When PdAu5Zn2 intermetallic (space group Pbam, no. 55) is calculated with r2SCAN meta-GGA, the distance to the convex hull is 14 meV/atom, the cohesive energy (E_coh) is 3.24 eV/atom, the DOS at EF is 0.35 per eV per atom, the bare Sommerfeld coefficient is 6.64 mJ/(mol K²), the calculated density is 15.62 g/cm3 and the DFT+SOC formation energy is -0.226 eV/atom.

When Sr2Pt2In (space group C2/c) is calculated with r2SCAN meta-GGA, the distance to the convex hull is 0.0 meV/atom, the cohesive energy (E_coh) is 4.39 eV/atom, the DOS at EF is 0.35 per eV per atom, the bare Sommerfeld coefficient is 4.10 mJ/(mol K²), the calculated density is 8.97 g/cm3 and the DFT+SOC formation energy is -0.886 eV/atom.

When CoNi2 intermetallic (space group Pm, no. 6) is calculated with r2SCAN meta-GGA, the distance to the convex hull is 37 meV/atom, the cohesive energy (E_coh) is 4.66 eV/atom, the DOS at EF is 1.14 per eV per atom, the bare Sommerfeld coefficient is 8.07 mJ/(mol K²) and the calculated density is 9.22 g/cm3.

When TiPdZnAl intermetallic (space group F-43m, no. 216) is calculated with r2SCAN meta-GGA, the distance to the convex hull is 71 meV/atom, the cohesive energy (E_coh) is 3.99 eV/atom, the DOS at EF is 0.45 per eV per atom, the bare Sommerfeld coefficient is 4.28 mJ/(mol K²) and the calculated density is 6.90 g/cm3.